Simulation summary

At the r²SCAN level, Zr3RhPdAuZn3 in P-6 shows a ⟨V_Bader⟩(Zr) of 14.4 Å3, a ⟨V_Bader⟩(Rh) of 22.2 Å3, a ⟨V_Bader⟩(Pd) of 22.4 Å3, a ⟨V_Bader⟩(Au) of 23.0 Å3 and a ⟨V_Bader⟩(Zn) of 15.2 Å3.
According to r²SCAN, CsPd3GeSi in P-6m2 has an E_f of -0.39 eV per atom.